Calculated properties

| Crystal | Symmetry | Functional | Result |
|---|---|---|---|
| Rb2NaRhF6 | Fm-3m | DFT-r2SCAN | Rb-projected mean phonon frequency 85 cm⁻¹; Na-projected mean phonon frequency 221 cm⁻¹; Rh-projected mean phonon frequency 257 cm⁻¹; F-projected mean phonon frequency 280 cm⁻¹ |
| Mg14ZnMnO16 | Pmmm | r²SCAN+U | Mg-projected mean phonon frequency 343 cm⁻¹; Zn-projected mean phonon frequency 189 cm⁻¹; Mn-projected mean phonon frequency 228 cm⁻¹; O-projected mean phonon frequency 437 cm⁻¹ |
| Rb2NaMnO4 | P21/m | r²SCAN+U | Rb-projected mean phonon frequency 81 cm⁻¹; Na-projected mean phonon frequency 217 cm⁻¹; Mn-projected mean phonon frequency 361 cm⁻¹; O-projected mean phonon frequency 382 cm⁻¹ |
| orthorhombic Ca3Mn2O7 | Cmc21 | r²SCAN+U | Ca-projected mean phonon frequency 217 cm⁻¹; Mn-projected mean phonon frequency 337 cm⁻¹; O-projected mean phonon frequency 421 cm⁻¹ |
| NiFe2(PO4)3 | R-3c | r²SCAN+U | Ni-projected mean phonon frequency 178 cm⁻¹; Fe-projected mean phonon frequency 248 cm⁻¹; P-projected mean phonon frequency 592 cm⁻¹; O-projected mean phonon frequency 487 cm⁻¹ |
| Li2HfF6 | P-31m | DFT-r2SCAN | Li-projected mean phonon frequency 355 cm⁻¹; Hf-projected mean phonon frequency 157 cm⁻¹; F-projected mean phonon frequency 301 cm⁻¹ |
| CuGeF6 | P-1 | DFT-r2SCAN | Cu-projected mean phonon frequency 209 cm⁻¹; Ge-projected mean phonon frequency 309 cm⁻¹; F-projected mean phonon frequency 334 cm⁻¹ |
| Sb4Te3 | R-3m | r²SCAN+rVV10 | Sb-projected mean phonon frequency 95 cm⁻¹; Te-projected mean phonon frequency 89 cm⁻¹ |
| YRhTe | F-43m | DFT-r2SCAN | Y-projected mean phonon frequency 159 cm⁻¹; Rh-projected mean phonon frequency 121 cm⁻¹; Te-projected mean phonon frequency 127 cm⁻¹ |
| CsGaH4 | Pnma | DFT-r2SCAN | Cs-projected mean phonon frequency 50 cm⁻¹; Ga-projected mean phonon frequency 114 cm⁻¹; H-projected mean phonon frequency 988 cm⁻¹ |
| Bi2NiO6 | P42/mnm | r²SCAN+U | arithmetic mean of the phonon frequencies 329 cm⁻¹; Debye characteristic temperature from the first moment of the phonon spectrum 631 K; maximum phonon gap width Δω_max 98 cm⁻¹; zero-point energy correction 61.2 meV per atom; specific heat at constant volume at 298 K 0.310 J g⁻¹ K⁻¹ |
| Fe2VSn | Fm-3m | DFT-r2SCAN | Fe-projected mean phonon frequency 203 cm⁻¹; V-projected mean phonon frequency 201 cm⁻¹; Sn-projected mean phonon frequency 160 cm⁻¹ |
| MgCd2ZnO4 | Imma | DFT-r2SCAN | Mg-projected mean phonon frequency 295 cm⁻¹; Cd-projected mean phonon frequency 139 cm⁻¹; Zn-projected mean phonon frequency 159 cm⁻¹; O-projected mean phonon frequency 359 cm⁻¹ |
| Mn2GaCr3S8 | R-3m | DFT-r2SCAN | Mn-projected mean phonon frequency 174 cm⁻¹; Ga-projected mean phonon frequency 149 cm⁻¹; Cr-projected mean phonon frequency 235 cm⁻¹; S-projected mean phonon frequency 265 cm⁻¹ |
| L12 TiIr3 | Pm-3m | DFT-r2SCAN | Ti-projected mean phonon frequency 233 cm⁻¹; Ir-projected mean phonon frequency 141 cm⁻¹ |
| BaYCuCoO5 | P4mm | r²SCAN+U | Ba-projected mean phonon frequency 104 cm⁻¹; Y-projected mean phonon frequency 172 cm⁻¹; Cu-projected mean phonon frequency 221 cm⁻¹; Co-projected mean phonon frequency 263 cm⁻¹; O-projected mean phonon frequency 379 cm⁻¹ |
| ZnIn2TeSe3 | P1 | r²SCAN+rVV10 | Zn-projected mean phonon frequency 140 cm⁻¹; In-projected mean phonon frequency 123 cm⁻¹; Te-projected mean phonon frequency 110 cm⁻¹; Se-projected mean phonon frequency 144 cm⁻¹ |
| Ag3Mg2PtO6 | C2/m | DFT-r2SCAN | arithmetic mean of the phonon frequencies 339 cm⁻¹; Debye characteristic temperature from the first moment of the phonon spectrum 651 K; maximum phonon gap width Δω_max 0 cm⁻¹; zero-point energy correction 63.1 meV per atom; specific heat at constant volume at 298 K 0.351 J g⁻¹ K⁻¹ |
| Rb2Ge2S5 | C2/c | r²SCAN+rVV10 | Rb-projected mean phonon frequency 68 cm⁻¹; Ge-projected mean phonon frequency 210 cm⁻¹; S-projected mean phonon frequency 231 cm⁻¹ |
| BaCrF5 | P212121 | r²SCAN+U | Ba-projected mean phonon frequency 95 cm⁻¹; Cr-projected mean phonon frequency 345 cm⁻¹; F-projected mean phonon frequency 296 cm⁻¹ |
| AgCu3F7 | P-1 | DFT-r2SCAN | Ag-projected mean phonon frequency 88 cm⁻¹; Cu-projected mean phonon frequency 195 cm⁻¹; F-projected mean phonon frequency 283 cm⁻¹ |
| SrGa4O7 | Pmn21 | DFT-r2SCAN | Sr-projected mean phonon frequency 94 cm⁻¹; Ga-projected mean phonon frequency 252 cm⁻¹; O-projected mean phonon frequency 462 cm⁻¹ |